DFT results

## orthorhombic Rb2Te2O7 (Pbam)
r²SCAN shifted to the HSE06 gap results
refractive index at long wavelengths: 1.83
electronic permittivity: 3.35
refractive index at 589 nm: 1.87
birefringence at long wavelengths: 0.023
birefringence at 589 nm: 0.024
Abbe number: 23

## cubic V6GeP(221) (Pm-3)
r2SCAN results
surface energy: 2.56 J/m2

## monoclinic FeS2I (C2/m)
HSE06 results
largest spin moment on one atom: 1.132 μB

## trigonal cesium strontium dysprosium bromide CsSrDyBr6 (P-31c)
r²SCAN+rVV10 shifted to the HSE06 gap results
refractive index at long wavelengths: 1.69
electronic permittivity: 2.86
refractive index at 589 nm: 1.72
birefringence at long wavelengths: 0.006
birefringence at 589 nm: 0.006
Abbe number: 33

## orthorhombic ordered PbSe0.6Te0.4 (Immm), at a pressure of 1 GPa
PBEsol results
volume: 29.8 Å³/atom

## hexagonal zinc telluride (P6_422)
r²SCAN and r²SCAN+rVV10 results
remark: signs depend on the cell's orientation
electrons' part of the Pockels coefficient (r41): 0.00 pm/V

## Na2SrSnS4 (I-42m)
PBEsol results
formation energy: -1.18 eV/atom

## orthorhombic calcium platinum oxide CaPt3O6 (Cmmm)
r2SCAN results
shear modulus: 73 GPa
Young's modulus: 195 GPa